Computed values

formula; symmetry; method; result
rhombohedral Cd2BiSbO6; R-3; DFT (r2SCAN); "cell volume V (hexagonal axes) 427.3 Å³; number of formula units Z 3"
monoclinic Ru5Rh; C2/m; DFT-PBEsol; "unit cell volume (12 atoms) 160.6 Å³; volume per atom 13.39 Å³"